When a neutral Ga vacancy in La2Au12Ga7 in P-6 (Ga-rich) is calculated with r2SCAN, the E_f is 0.38 eV.

When neutral interstitial indium in In₃N₂P in #1 (24-atom supercell, referenced to the pure elements) is calculated with vdW-DF3-opt2, the E_f is 3.30 eV.

We ran HSE06 on the neutral magnesium vacancy in MgSn₃ in #139 (in the magnesium-rich limit, using a cell of 32 atoms) (remark: doubtful: it includes the strain energy of another functional's geometry) and found that its E_f is 0.53 eV.

When the neutral yttrium vacancy in MgY₂In₉ in #123 (24-atom supercell, referenced to the pure elements) is calculated with PET-MAD-S 1.6 (machine-learned potential), the E_f is 2.33 eV.

We ran r2SCAN+U on a neutral F vacancy in NiPdF6 in R-3 (F-rich) and found that its E_f is 2.88 eV.

When the neutral zinc vacancy (14-fold site) in Au₃AgZn₄ in #166 (32-atom supercell, referenced to the pure elements) is calculated with PET-OMAD-S (machine-learned potential), the E_f is 0.83 eV.

We ran LDA on the neutral aluminum vacancy in Sc₃AgAl₃Ge₂ in #157 (27-atom supercell, referenced to the pure elements) (remark: doubtful: it includes the strain energy of another functional's geometry) and found that its E_f is 1.18 eV.

When a neutral interstitial oxygen atom in Au₂Zn₃Sn₂ in #194 (42-atom supercell, referenced to the pure elements) is calculated with PBEsol, the E_f is -1.55 eV.

We ran r2SCAN on the neutral fluorine vacancy in BaAlF₅ in #19 (4a site (0.11, 0.65, 0.33), F-rich conditions) and found that its E_f is 6.98 eV.

We ran r2SCAN+rVV10 on the neutral germanium vacancy in Bi₂GeTe₄ in #166 (at the Ge-rich extreme) and found that its E_f is 0.63 eV.

When the neutral arsenic vacancy (site 1 of 5) in GaAl₆P₂As₅ in #44 (28-atom supercell, referenced to the pure elements) is calculated with PBEsol, the E_f is 3.53 eV.

We ran SG4 on the neutral sulfur vacancy (site 1 of 4) in TaSn₃S₈ in #164 (36-atom supercell, referenced to the pure elements) (remark: doubtful: it includes the strain energy of another functional's geometry) and found that its E_f is 2.30 eV.

When the neutral antimony vacancy in B₄P₂AsSb in #160 (72-atom supercell, referenced to the pure elements) is calculated with MACE-MPA-0 (machine-learned potential), the E_f is 0.20 eV.

When a neutral Ca vacancy in CaGa2O4 in Pna21 (site 4a at 0.18 0.49 0.05, Ca-rich) is calculated with r2SCAN, the E_f is 10.11 eV.

We ran r2SCAN on the neutral manganese vacancy in La₆MnGe₂S₁₄ in #143 (at the Mn-rich extreme) and found that its E_f is 2.97 eV.

We ran PBEsol on neutral interstitial copper in CaMg₂Cu₂ in #139 (25-atom supercell, referenced to the pure elements) and found that its E_f is 1.02 eV.